## Ag2 B1 In1 Se4 [I-4]
DFT (PBEsol) results
unit cell volume: 365.2 Å³
number of formula units Z: 2